Task: estimate the r²SCAN result for the (201) surface of PdAu4 in C2/m (ending in PdAu4 over PdAu4).
Answer: surface energy per unit area 0.95 J/m^2

Q: What does r²SCAN give for the (-131) face of TlDy15O23(O2) in P1, #1?
A: The surface energy per unit area is 1.08 J/m^2.

Q: What does r2SCAN+rVV10 give for the (001) surface of TiTaSe4 in P2/m?
A: The surface energy per unit area is 0.19 J/m^2.

Q: What does r2SCAN+SOC give for the (11-20) surface of ZnMoN2 in P63mc (5.8 Å film)?
A: The surface energy per unit area is 2.63 J/m^2.

Task: estimate the r²SCAN result for the Nb5W3(0001) surface in R-3m, #166.
Answer: surface energy per unit area 2.71 J/m^2

Task: estimate the r²SCAN result for the (100) surface of FeZn in P4/mmm.
Answer: surface energy per unit area 1.97 J/m^2

Task: estimate the r²SCAN result for the Zn3S2Te(10-10) surface in P63mc, #186 (3.4-Å-thick slab).
Answer: surface energy per unit area 0.48 J/m^2

Q: What does r²SCAN give for the Fe3Co4(105) surface in I4/mmm, #139?
A: The surface energy per unit area is 2.84 J/m^2.